Reported measurements

composition, source, cell volume V [Å³]
"Mn2WSn (L21, Fm-3m, Z = 4, 298 K)", experimental, 252.1